Computed values

B2LaMgNi8 (P6/mmm) | r²SCAN | B 2p orbital occupancy per atom 2.8 | occupied B 2p band center relative to the Fermi level -4.68 eV
MgTi2S4 (C2/m) | r²SCAN | Ti 3d orbital occupancy per atom 2.7 | occupied Ti 3d band center relative to the Fermi level -2.95 eV | S 3p orbital occupancy per atom 4.9 | occupied S 3p band center relative to the Fermi level -3.94 eV
Hf5MnRu4 (P4/mmm) | r²SCAN | Hf 5d orbital occupancy per atom 2.9 | occupied Hf 5d band center relative to the Fermi level -2.60 eV | Mn 3d orbital occupancy per atom 6.0 | occupied Mn 3d band center relative to the Fermi level -1.01 eV | Ru 4d orbital occupancy per atom 7.4 | occupied Ru 4d band center relative to the Fermi level -2.63 eV
AlCu8Ga2 (C2/m) | r²SCAN | Al 3p orbital occupancy per atom 2.8 | occupied Al 3p band center relative to the Fermi level -4.13 eV
C24H20FeN10O2 (P-1) | r2SCAN+rVV10 | Fe 3d orbital occupancy per atom 6.1 | centroid of the occupied Fe 3d PDOS (E_VBM = 0) -3.35 eV | C 2p orbital occupancy per atom 2.4 | centroid of the occupied C 2p PDOS (E_VBM = 0) -6.38 eV | O 2p orbital occupancy per atom 5.1 | centroid of the occupied O 2p PDOS (E_VBM = 0) -6.33 eV
B4NbTi (Immm) | r²SCAN | Ti 3d orbital occupancy per atom 2.9 | occupied Ti 3d band center relative to the Fermi level -3.54 eV | Nb 4d orbital occupancy per atom 4.1 | occupied Nb 4d band center relative to the Fermi level -4.56 eV | B 2p orbital occupancy per atom 2.5 | occupied B 2p band center relative to the Fermi level -5.87 eV
Pt14TiV (P4/mmm) | r²SCAN | Ti 3d orbital occupancy per atom 2.7 | occupied Ti 3d band center relative to the Fermi level -3.07 eV | V 3d orbital occupancy per atom 3.7 | occupied V 3d band center relative to the Fermi level -2.45 eV | Pt 5d orbital occupancy per atom 8.9 | occupied Pt 5d band center relative to the Fermi level -3.57 eV
MoRh6V (P4/mmm) | r²SCAN | V 3d orbital occupancy per atom 3.7 | occupied V 3d band center relative to the Fermi level -2.55 eV | Mo 4d orbital occupancy per atom 5.0 | occupied Mo 4d band center relative to the Fermi level -3.55 eV | Rh 4d orbital occupancy per atom 8.2 | occupied Rh 4d band center relative to the Fermi level -3.35 eV